Calculated properties

According to DFT (r2SCAN), Pd2Ni2Hf3P4 (No. 6) has a mean Bader charge (Hf) of 1.77 e, a mean Bader charge (Ni) of -0.14 e, a mean Bader charge (Pd) of -0.41 e and a mean Bader charge (P) of -1.06 e.
According to r2SCAN+U shifted to the HSE06 gap, FeOF (P42/m) has a refractive index at 589 nm (across c) of 2.03 and a refractive index at 589 nm (along c) of 2.14.
According to r2SCAN+U shifted to the HSE06 gap, CeVO4 (I41/amd) has a refractive index at 589 nm (across c) of 2.11 and a refractive index at 589 nm (along c) of 2.35.
At the r2SCAN+U level, TaSnNiO6 (No. 102) shows an effective density of valence states at 300 K of 1.1e+20 per cm³, a distance to the next valence band of its spin of 0.00 eV and a distance to the valence top of the other spin of 0.27 eV.
At the DFT (r2SCAN) level, a (1 1 1) slab of Ti3Cu2O8 (No. 12) (outermost layer O, subsurface CuTiO2, from the bulk band edges) shows a surface ionization energy of 6.77 eV.
At the r2SCAN+rVV10 level, ZrSrSe3 (No. 62) (600 K) shows a lattice thermal conductivity within one 100 nm grain (a) of 0.62 W/(m K), a lattice thermal conductivity within one 100 nm grain (b) of 1.4 W/(m K) and a lattice thermal conductivity within one 100 nm grain (c) of 0.57 W/(m K).
At the r2SCAN+D3(BJ) level, a nanosheet of TiHf2Se2Te4 (No. 12) (2 ML) shows a cleavage energy of 0.35 J/m².
According to hybrid DFT (HSE06), RhSc2O5 (No. 9) has a volume of 11.3 Å³ per atom.